Simulation summary

## Cu2HgPbS2Te2 (Fmm2, No. 42)
PBEsol results
volume: 25.8 Å³/atom

## SrY5Zn6 (Cmmm)
r2SCAN results
resistivity times mean free path along worst axis: 22.4 ×10⁻¹⁶ Ω m²

## Co2PtAl3, (110) film, about 8 Å thick (on the ordered crystal's own axes), with Si for the outermost Al
PBEsol results
net moment: 0.09 μB/atom

## NbVO5 (P4/nmm, No. 129)
r2SCAN results
energy above hull: 8 meV/atom
cohesive energy: 6.33 eV/atom
density: 3.96 g/cm³

## orthorhombic barium germanate
r2SCAN results
strongest infrared line: 762 cm-1
strongest infrared line's intensity: 341 km/mol
total infrared intensity: 2629 km/mol
highest polar longitudinal frequency: 839 cm-1

## VCoAl5 (P4/mmm, No. 123)
r2SCAN results
volume: 14.8 Å³/atom

## Hf4Ti4C5 (R3m, No. 160), Si-on-C substitution (site 3 of 3), 1/10 substitution
r2SCAN results
density of states within about 0.4 eV of the Fermi level: 0.454 states/eV per atom

## CsNaAgCl3 (P2_1/m, No. 11)
HSE06 results
computed band gap: 4.16 eV

## RhAg2Zn5 (I4/mmm, No. 139)
r2SCAN results
reflectance (450 nm): 51 %
reflectance (550 nm): 54 %
reflectance (633 nm): 66 %
reflectance (650 nm): 67 %

## C6H2N6O2 (P21/c)
r²SCAN+rVV10 results
electrons per atom (filled shells, C 2p): 2.3
band centre from the valence band top (filled shells, C 2p): -4.84 eV
electrons per atom (filled shells, H 1s): 0.4
band centre from the valence band top (filled shells, H 1s): -7.43 eV
electrons per atom (filled shells, O 2p): 4.5
band centre from the valence band top (filled shells, O 2p): -2.80 eV

## β-Ba3Y(BO3)3
r2SCAN results
energy above hull: 6 meV/atom
cohesive energy: 6.56 eV/atom
density: 4.88 g/cm³

## YTaCo4B4 (P4/mmm, No. 123)
r2SCAN results
remark: metallic, and in good metals electrons carry most of the heat
bulk over shear modulus: 1.37
longitudinal sound speed: 6.80 km/s
transverse sound speed: 4.13 km/s
mean sound speed: 4.57 km/s
Debye temperature: 620 K
minimum lattice thermal conductivity: 1.7 W/(m K)